DFT results

Crystal & Symmetry & Theory & Result \\
\hline
Ba2Au4InSn3 & P-4m2 & r2SCAN & energy above the convex hull 0.0 meV/atom; cohesive energy E$_{c}$ 3.65 eV/atom; total DOS at the Fermi energy 0.43 per eV per atom; bare linear specific-heat coefficient γ$_{b}$ 10.1 mJ/(mol K²); volumetric mass density 9.69 g cm⁻³; formation enthalpy with spin-orbit coupling -0.663 eV/atom \\
Au$_{3}$Al$_{2}$ & #62 & r2SCAN & energy above the convex hull 34 meV/atom; cohesive energy E$_{c}$ 3.82 eV/atom; total DOS at the Fermi energy 0.21 per eV per atom; bare linear specific-heat coefficient γ$_{b}$ 2.45 mJ/(mol K²); volumetric mass density 12.27 g cm⁻³; formation enthalpy with spin-orbit coupling -0.352 eV/atom \\
Ti$_{6}$AlSn & #187 & r2SCAN & energy above the convex hull 21 meV/atom; cohesive energy E$_{c}$ 4.67 eV/atom; total DOS at the Fermi energy 0.67 per eV per atom; bare linear specific-heat coefficient γ$_{b}$ 12.56 mJ/(mol K²); volumetric mass density 5.21 g cm⁻³; formation enthalpy with spin-orbit coupling -0.299 eV/atom \\
Tl2BaPaSe4 & P2/m & r2SCAN+rVV10 & energy above the convex hull 71 meV/atom; cohesive energy E$_{c}$ 4.43 eV/atom; total DOS at the Fermi energy 0.21 per eV per atom; bare linear specific-heat coefficient γ$_{b}$ 4.00 mJ/(mol K²); volumetric mass density 7.03 g cm⁻³; formation enthalpy with spin-orbit coupling -1.319 eV/atom \\
NbNi$_{9}$Si$_{2}$ & #123 & r2SCAN & energy above the convex hull 21 meV/atom; cohesive energy E$_{c}$ 5.17 eV/atom; total DOS at the Fermi energy 0.33 per eV per atom; bare linear specific-heat coefficient γ$_{b}$ 9.2 mJ/(mol K²); volumetric mass density 8.55 g cm⁻³ \\
VNiZn & I4mm & r2SCAN & energy above the convex hull 59 meV/atom; cohesive energy E$_{c}$ 3.75 eV/atom; total DOS at the Fermi energy 0.73 per eV per atom; bare linear specific-heat coefficient γ$_{b}$ 5.16 mJ/(mol K²); volumetric mass density 7.85 g cm⁻³ \\
Sc$_{2}$V$_{4}$Si$_{3}$C$_{3}$ & #15 & r2SCAN & energy above the convex hull 30 meV/atom; cohesive energy E$_{c}$ 5.98 eV/atom; total DOS at the Fermi energy 0.63 per eV per atom; bare linear specific-heat coefficient γ$_{b}$ 17.8 mJ/(mol K²); volumetric mass density 4.65 g cm⁻³ \\
Hf$_{4}$ZrCu & #123 & r2SCAN & energy above the convex hull 51 meV/atom; cohesive energy E$_{c}$ 5.87 eV/atom; total DOS at the Fermi energy 0.95 per eV per atom; bare linear specific-heat coefficient γ$_{b}$ 13.38 mJ/(mol K²); volumetric mass density 11.65 g cm⁻³; formation enthalpy with spin-orbit coupling -0.037 eV/atom \\
Ag$_{6}$AuBi & #123 & r2SCAN & energy above the convex hull 62 meV/atom; cohesive energy E$_{c}$ 2.84 eV/atom; total DOS at the Fermi energy 0.27 per eV per atom; bare linear specific-heat coefficient γ$_{b}$ 5.04 mJ/(mol K²); volumetric mass density 11.58 g cm⁻³; formation enthalpy with spin-orbit coupling 0.045 eV/atom \\
NbPdCu$_{2}$ & #59 & r2SCAN & energy above the convex hull 75 meV/atom; cohesive energy E$_{c}$ 4.68 eV/atom; total DOS at the Fermi energy 0.55 per eV per atom; bare linear specific-heat coefficient γ$_{b}$ 5.16 mJ/(mol K²); volumetric mass density 9.73 g cm⁻³ \\
Ba2ZnAl5 & Cmcm & r2SCAN & energy above the convex hull 88 meV/atom; cohesive energy E$_{c}$ 3.14 eV/atom; total DOS at the Fermi energy 0.44 per eV per atom; bare linear specific-heat coefficient γ$_{b}$ 8.32 mJ/(mol K²); volumetric mass density 3.93 g cm⁻³ \\
Ba2NiBi5 & I4mm & r2SCAN+rVV10 & energy above the convex hull 137 meV/atom; cohesive energy E$_{c}$ 3.24 eV/atom; total DOS at the Fermi energy 0.46 per eV per atom; bare linear specific-heat coefficient γ$_{b}$ 8.64 mJ/(mol K²); volumetric mass density 8.47 g cm⁻³; formation enthalpy with spin-orbit coupling -0.484 eV/atom \\
TiTaVIr & #47 & r2SCAN & energy above the convex hull 81 meV/atom; cohesive energy E$_{c}$ 6.64 eV/atom; total DOS at the Fermi energy 0.55 per eV per atom; bare linear specific-heat coefficient γ$_{b}$ 5.16 mJ/(mol K²); volumetric mass density 12.84 g cm⁻³; formation enthalpy with spin-orbit coupling -0.541 eV/atom \\
La$_{2}$PdAl$_{3}$ & #166 & r2SCAN & energy above the convex hull 22 meV/atom; cohesive energy E$_{c}$ 4.46 eV/atom; total DOS at the Fermi energy 0.52 per eV per atom; bare linear specific-heat coefficient γ$_{b}$ 7.32 mJ/(mol K²); volumetric mass density 6.00 g cm⁻³ \\
Ba2FePtO6 & Fm-3m & r2SCAN+U & energy above the convex hull 18 meV/atom; total DOS at the Fermi energy 0.33 per eV per atom; bare linear specific-heat coefficient γ$_{b}$ 7.8 mJ/(mol K²); volumetric mass density 7.91 g cm⁻³; formation enthalpy with spin-orbit coupling -2.015 eV/atom \\
BaMgIrAl$_{2}$ & #123 & r2SCAN & energy above the convex hull 23 meV/atom; cohesive energy E$_{c}$ 4.16 eV/atom; total DOS at the Fermi energy 0.33 per eV per atom; bare linear specific-heat coefficient γ$_{b}$ 3.85 mJ/(mol K²); volumetric mass density 5.71 g cm⁻³; formation enthalpy with spin-orbit coupling -0.537 eV/atom \\
FeNiAs & #129 & r2SCAN & energy above the convex hull 77 meV/atom; total DOS at the Fermi energy 0.69 per eV per atom; bare linear specific-heat coefficient γ$_{b}$ 4.86 mJ/(mol K²); volumetric mass density 8.13 g cm⁻³ \\
FeRuP$_{2}$ & #26 & r2SCAN & energy above the convex hull 27 meV/atom; cohesive energy E$_{c}$ 4.95 eV/atom; total DOS at the Fermi energy 0.33 per eV per atom; bare linear specific-heat coefficient γ$_{b}$ 3.12 mJ/(mol K²); volumetric mass density 7.34 g cm⁻³ \\
YZr$_{5}$ & #189 & r2SCAN & energy above the convex hull 48 meV/atom; cohesive energy E$_{c}$ 5.38 eV/atom; total DOS at the Fermi energy 0.69 per eV per atom; bare linear specific-heat coefficient γ$_{b}$ 9.78 mJ/(mol K²); volumetric mass density 6.11 g cm⁻³ \\
CaScAgSn & F-43m & r2SCAN & energy above the convex hull 104 meV/atom; cohesive energy E$_{c}$ 3.55 eV/atom; total DOS at the Fermi energy 0.53 per eV per atom; bare linear specific-heat coefficient γ$_{b}$ 4.96 mJ/(mol K²); volumetric mass density 5.50 g cm⁻³; formation enthalpy with spin-orbit coupling -0.493 eV/atom \\
Ca$_{2}$PuTe$_{3}$ & #71 & r2SCAN+rVV10 & energy above the convex hull 32 meV/atom; cohesive energy E$_{c}$ 4.34 eV/atom; total DOS at the Fermi energy 0.30 per eV per atom; bare linear specific-heat coefficient γ$_{b}$ 4.32 mJ/(mol K²); volumetric mass density 6.10 g cm⁻³; formation enthalpy with spin-orbit coupling -1.691 eV/atom \\
CaLaPd2P2 & P63/mmc & r2SCAN & energy above the convex hull 0.0 meV/atom; cohesive energy E$_{c}$ 4.80 eV/atom; total DOS at the Fermi energy 0.23 per eV per atom; bare linear specific-heat coefficient γ$_{b}$ 3.30 mJ/(mol K²); volumetric mass density 6.15 g cm⁻³ \\
CeInOSe$_{2}$ & #129 & r2SCAN & energy above the convex hull 0.0 meV/atom; cohesive energy E$_{c}$ 4.88 eV/atom; total DOS at the Fermi energy 0.62 per eV per atom; bare linear specific-heat coefficient γ$_{b}$ 7.30 mJ/(mol K²); volumetric mass density 6.47 g cm⁻³ \\
BaNiAs & #62 & r2SCAN+rVV10 & energy above the convex hull 60 meV/atom; cohesive energy E$_{c}$ 4.24 eV/atom; total DOS at the Fermi energy 0.80 per eV per atom; bare linear specific-heat coefficient γ$_{b}$ 5.64 mJ/(mol K²); volumetric mass density 6.01 g cm⁻³ \\
HfNiCu & #65 & r2SCAN & energy above the convex hull 63 meV/atom; cohesive energy E$_{c}$ 5.28 eV/atom; total DOS at the Fermi energy 0.34 per eV per atom; bare linear specific-heat coefficient γ$_{b}$ 2.40 mJ/(mol K²); volumetric mass density 11.61 g cm⁻³; formation enthalpy with spin-orbit coupling -0.319 eV/atom \\
Sc$_{8}$P$_{3}$Se$_{4}$ & #12 & r2SCAN & energy above the convex hull 64 meV/atom; cohesive energy E$_{c}$ 5.17 eV/atom; total DOS at the Fermi energy 0.45 per eV per atom; bare linear specific-heat coefficient γ$_{b}$ 16.1 mJ/(mol K²); volumetric mass density 4.18 g cm⁻³ \\
CrCo$_{3}$P$_{4}$ & #6 & r2SCAN & energy above the convex hull 21 meV/atom; cohesive energy E$_{c}$ 4.41 eV/atom; total DOS at the Fermi energy 0.28 per eV per atom; bare linear specific-heat coefficient γ$_{b}$ 5.28 mJ/(mol K²); volumetric mass density 6.37 g cm⁻³ \\
Ti$_{6}$SiBi$_{2}$ & #189 & r2SCAN & energy above the convex hull 0.0 meV/atom; cohesive energy E$_{c}$ 4.57 eV/atom; total DOS at the Fermi energy 0.64 per eV per atom; bare linear specific-heat coefficient γ$_{b}$ 13.59 mJ/(mol K²); volumetric mass density 7.26 g cm⁻³; formation enthalpy with spin-orbit coupling -0.398 eV/atom \\
CaNbPd$_{6}$ & #123 & r2SCAN & energy above the convex hull 0.0 meV/atom; cohesive energy E$_{c}$ 4.67 eV/atom; total DOS at the Fermi energy 0.21 per eV per atom; bare linear specific-heat coefficient γ$_{b}$ 4.00 mJ/(mol K²); volumetric mass density 9.94 g cm⁻³ \\
MgPt$_{5}$Sb & #123 & r2SCAN & energy above the convex hull 0.0 meV/atom; cohesive energy E$_{c}$ 5.20 eV/atom; total DOS at the Fermi energy 0.43 per eV per atom; bare linear specific-heat coefficient γ$_{b}$ 7.14 mJ/(mol K²); volumetric mass density 15.7 g cm⁻³; formation enthalpy with spin-orbit coupling -0.493 eV/atom \\
CaLa$_{2}$Ni$_{3}$Pt$_{6}$ & #166 & r2SCAN & energy above the convex hull 76 meV/atom; cohesive energy E$_{c}$ 5.62 eV/atom; total DOS at the Fermi energy 0.50 per eV per atom; bare linear specific-heat coefficient γ$_{b}$ 14.2 mJ/(mol K²); volumetric mass density 12.93 g cm⁻³; formation enthalpy with spin-orbit coupling -0.769 eV/atom \\
Pd$_{4}$AlSb & #62 & r2SCAN & energy above the convex hull 17 meV/atom; cohesive energy E$_{c}$ 4.39 eV/atom; total DOS at the Fermi energy 0.20 per eV per atom; bare linear specific-heat coefficient γ$_{b}$ 2.76 mJ/(mol K²); volumetric mass density 9.86 g cm⁻³; formation enthalpy with spin-orbit coupling -0.626 eV/atom \\